DFT results

According to r2SCAN+rVV10 with HSE06 band edges, TeO2(101) on top of SeO2(100) has a valence offset (film less substrate) of 2.31 eV and a conduction offset (film less substrate) of 1.42 eV.
At the r2SCAN+rVV10 with HSE06 band edges level, Fm-3m SrSe(100) on P21/c La2SiO5(010) shows a valence offset (film less substrate) of 2.68 eV and a conduction offset (film less substrate) of -0.63 eV.
According to r2SCAN+rVV10 with dielectric-dependent hybrid r2SCAN band edges, CdZnTe2(112) [zincblende (110)] on top of AgGaTe2(110), coincidence cell 2 (remark: not checked against measurements) has a valence offset (film less substrate) of -0.30 eV and a conduction offset (film less substrate) of 0.35 eV.
According to r2SCAN+rVV10 with HSE06 band edges, Zr2N2S(0001) on top of InSe(0001) (P-6m2) has a valence offset (film less substrate) of -0.154 eV and a conduction offset (film less substrate) of 0.176 eV.
At the r2SCAN+rVV10 with HSE06 band edges level, CuGaS2(110) on top of La2Zr2O7(110) shows a valence offset (film less substrate) of 2.16 eV and a conduction offset (film less substrate) of -1.21 eV.
According to r2SCAN+rVV10, AlInAs2(112) [zincblende (110)] on top of ZnSnP2(110), coincidence cell 4 (remark: not checked against measurements) has a valence offset (film less substrate) of 0.17 eV and a conduction offset (film less substrate) of 0.01 eV.
At the r2SCAN+rVV10 with HSE06 band edges level, CaF2(111) on top of Ca3SiO(110), coincidence cell 3 shows a valence offset (film less substrate) of -7.81 eV and a conduction offset (film less substrate) of 1.13 eV.